First-principles data

## Sr2Cu2BiSb (C2/m)
r²SCAN results
unit cell volume (24 atoms): 645.0 Å³

## AgAu₄Ga (Imma, no. 74)
r²SCAN results
cell volume (24 atoms): 421.4 Å³
volume per atom: 17.56 Å³